[r2SCAN] hexagonal nickel monoselenide (P6_3/mmc): Neel temperature = 616 K, magnetic transition temperature from mean-field theory (MFT) = 726 K, Weiss temperature θW = -566 K, spin-wave bandwidth = 330 meV, maximum spin-wave velocity = 110 km s⁻¹, slowest spin-wave velocity vsw = 91 km s⁻¹
[r2SCAN] Hf-Ti-Ta compound HfTi2Ta (P4/mmm) (remark: The state that began with all its spins parallel has lost its moments, and lies 83 meV per spin above this order in r2SCAN, which is far less than parallel spins do in the model. So its spins don't follow the model, and none of these values can be relied on): Neel temperature = 943 K, magnetic transition temperature from mean-field theory (MFT) = 1320 K, Weiss temperature θW = -321 K, spin-wave bandwidth = 405 meV, maximum spin-wave velocity = 95 km s⁻¹
[r2SCAN] VRhGe (vanadium rhodium germanide) (P4/nmm) (remark: The state that began with all its spins parallel has lost its moments, and lies 72 meV per spin above this order in r2SCAN, which is far less than parallel spins do in the model. So its spins don't follow the model, and none of these values can be relied on): Neel temperature = 729 K, magnetic transition temperature from mean-field theory (MFT) = 1380 K, Weiss temperature θW = -1330 K
[r2SCAN+U] mawbyite (PbFe2As2O10H2): Neel temperature = 34 K, magnetic transition temperature from mean-field theory (MFT) = 119 K, Weiss temperature θW = -131 K, spin-wave bandwidth = 12 meV, maximum spin-wave velocity = 5.7 km s⁻¹
[r2SCAN+U] SrGeMoO5 (C2/c): Neel temperature = 91 K, magnetic transition temperature from mean-field theory (MFT) = 398 K, Weiss temperature θW = 372 K, spin-wave bandwidth = 212 meV, maximum spin-wave velocity = 9.6 km s⁻¹, slowest spin-wave velocity vsw = 1.6 km s⁻¹
[r2SCAN+U] LiAc3Cr2O9 (lithium actinium chromium oxide) (C2) (remark: Some of its fitted couplings may be false, so none of these values can be relied on): Neel temperature = 55 K, magnetic transition temperature from mean-field theory (MFT) = 78 K, Weiss temperature θW = -7.0 K, spin-wave bandwidth = 32 meV, maximum spin-wave velocity = 7.5 km s⁻¹, slowest spin-wave velocity vsw = 4.5 km s⁻¹
[r2SCAN] Ti-Ta-Pd compound Ti4TaPd3 (Pmmm): Neel temperature = 134 K, magnetic transition temperature from mean-field theory (MFT) = 339 K, Weiss temperature θW = 285 K, spin-wave bandwidth = 414 meV, maximum spin-wave velocity = 17 km s⁻¹
[r2SCAN] RbCoO2 (rubidium cobalt oxide) (I-42d): Neel temperature = 786 K, magnetic transition temperature from mean-field theory (MFT) = 1200 K, spin-wave bandwidth = 185 meV, maximum spin-wave velocity = 60 km s⁻¹
[r2SCAN+U] MnNaBO3 (C2/c): Neel temperature = 50 K, magnetic transition temperature from mean-field theory (MFT) = 130 K, Weiss temperature θW = -150 K, spin-wave bandwidth = 14 meV, maximum spin-wave velocity = 5.7 km s⁻¹, slowest spin-wave velocity vsw = 1.0 km s⁻¹
[r2SCAN] Sc-Zr-Ti compound ScZr3Ti2 (P-62m) (remark: The state that began with all its spins parallel has lost its moments, and lies 25 meV per spin above this order in r2SCAN, which is far less than parallel spins do in the model. So its spins don't follow the model, and none of these values can be relied on): Neel temperature = 537 K, magnetic transition temperature from mean-field theory (MFT) = 747 K, spin-wave bandwidth = 595 meV, maximum spin-wave velocity = 170 km s⁻¹
[r2SCAN+rVV10] TcCsHBr6 (P-1): Neel temperature = 28 K, magnetic transition temperature from mean-field theory (MFT) = 39 K, Weiss temperature θW = -43 K, spin-wave bandwidth = 7.1 meV, maximum spin-wave velocity = 4.5 km s⁻¹, slowest spin-wave velocity vsw = 3.1 km s⁻¹
[r2SCAN] Ca2CoVO6 (calcium cobalt vanadium oxide) (P2_1/m): Neel temperature = 276 K, magnetic transition temperature from mean-field theory (MFT) = 572 K, Weiss temperature θW = -516 K, spin-wave bandwidth = 83 meV, maximum spin-wave velocity = 44 km s⁻¹, slowest spin-wave velocity vsw = 24 km s⁻¹
[r2SCAN+rVV10] NaOsCl6 (sodium osmium chloride) (P4_2/m): Neel temperature = 33 K, magnetic transition temperature from mean-field theory (MFT) = 78 K, Weiss temperature θW = -81 K, spin-wave bandwidth = 14 meV, maximum spin-wave velocity = 8.9 km s⁻¹
[r2SCAN+rVV10] C8H9F8N4NiP (P4/nmm): Neel temperature = 26 K, magnetic transition temperature from mean-field theory (MFT) = 40 K, Weiss temperature θW = -40 K, spin-wave bandwidth = 10 meV, maximum spin-wave velocity = 7.9 km s⁻¹, slowest spin-wave velocity vsw = 4.5 km s⁻¹
[r2SCAN+U] Rb4SrMn3F12 (rubidium strontium manganese fluoride) (Im-3m): Neel temperature = 41 K, magnetic transition temperature from mean-field theory (MFT) = 65 K, Weiss temperature θW = -67 K, spin-wave bandwidth = 6.7 meV, maximum spin-wave velocity = 2.6 km s⁻¹
[r2SCAN+U] K4FeO4 (potassium iron oxide) (P-1): Neel temperature = 3.6 K, magnetic transition temperature from mean-field theory (MFT) = 6.0 K, Weiss temperature θW = 0.98 K, spin-wave bandwidth = 1.2 meV, maximum spin-wave velocity = 0.38 km s⁻¹, slowest spin-wave velocity vsw = 0.08 km s⁻¹